Computed values

Formula & Symmetry & Method & Phonon-limited resistivity at 300 K [μΩ cm] \\
\hline
Ti$_5$As$_3$ & Pnma, orthorhombic & PBEsol & 290.0 \\
WTiC & I4$_1$md, tetragonal & PBEsol & 33.7 \\